Simulation summary

- Al2STe2 in Imm2: DFT-PBEsol volume of the conventional unit cell (10 atoms) 283.9 Å³, volume per atom 28.39 Å³
- Sr3Al2O6 in I4/mmm: DFT-r2SCAN volume of the conventional unit cell (Z = 2) 284.4 Å³
- Sc2Cl3Br3 in R3: PBE+D3(BJ) volume of the conventional unit cell (hexagonal axes) 671.0 Å³, number of formula units Z 3, volume per atom 27.96 Å³
- Pt2InZn in Pmmm: SCAN volume of the conventional unit cell 61.89 Å³, number of atoms in the cell 4